Calculated properties

SrHf₁₅Si₁₆ [#8] was studied in r2SCAN, where its bulk modulus equals 148 GPa. Sc₄Au₂In₅ [#10] was studied in r2SCAN, where its plasma frequency equals 3.80 eV, its rms Fermi velocity equals 5.21 ×10⁵ m/s, its resistivity times mean free path equals 18.5 ×10⁻¹⁶ Ω m², its lowest plasma frequency equals 2.79 eV, its highest plasma frequency equals 5.01 eV and its resistivity times mean free path along best axis equals 11.1 ×10⁻¹⁶ Ω m². Within r2SCAN, Ca₂Gd₂O₅ [#12] is found to have a density of 5.59 g/cm³, an energy above competing phases of 69 meV/atom and a cohesive energy of 6.36 eV/atom. Mg(NO₃)₃ (201̄) [#9] (terminated by O over Mg, O and N) was studied in r2SCAN, where its work function equals 8.33 eV. Within PET-OMAD-S (machine-learned potential), Ca₂PtPd [#225] is found to have a shear modulus (Hill average) of 18.47 GPa, a Young's modulus (Hill average) of 50.80 GPa, an elastic constant C11 of 76.66 GPa, an elastic constant C12 of 63.51 GPa, an elastic constant C44 of 35.71 GPa and a Poisson's ratio (Hill average) of 0.375. Within r2SCAN with HSE06 band edges, a Li interstitial defect in 4H-Ge (in the growth regime where the defect forms most readily) is found to have a formation energy with Fermi level at valence band top (charge +1) of 0.34 eV and a formation energy with Fermi level at valence band top (charge 0) of 0.90 eV. Within r2SCAN, MnV2Se2S2 [C2/m] is found to have a site moments (Mn) of 4.29 μB, a site moments (V) of -1.71 μB, a site moments (Se) of 0.11 μB and a site moments (S) of 0.08 μB. Mg₂FeAsO₆ [#146] was studied in r2SCAN+U, where its spontaneous polarisation equals 80.7 μC/cm², its switching barrier upper bound equals 84.6 meV/atom, its polar well depth upper bound equals 57.3 meV/atom, its ideal switching field upper bound equals 54.2 MV/cm and its non-polar reference's energy above the crystal equals 57.3 meV/atom. Within PBEsol, Ag2ZnSi2 [C2/m] is found to have a theoretical band gap of 0.00 eV. Within r2SCAN, La₃Ni₆P₅ [#59] is found to have a mean Bader basin volume (La) of 19.6 Å³, a mean Bader basin volume (Ni) of 12.2 Å³ and a mean Bader basin volume (P) of 18.2 Å³. Within r2SCAN, ScVRu [#63] is found to have a net moment of 0.00 μB per atom. Mn6CoIr [Cmmm] was studied in r2SCAN, where its shear modulus equals 51.7 GPa, its Young's modulus equals 132 GPa, its Poisson ratio equals 0.27, its density equals 8.87 g/cm³, its hydrostatic bulk modulus equals 81.0 GPa and its universal anisotropy index equals 19.